Calculated properties

With r2SCAN+rVV10, we obtain for Cd3AsI3 (space group Pmm2) a magnetic moment of 0.00 μB per atom.
With DD-RSH-CAM with spin-orbit coupling, we obtain for RbBS$_{3}$ (space group P2$_{1}$/c) a calculated band gap of 4.66 eV.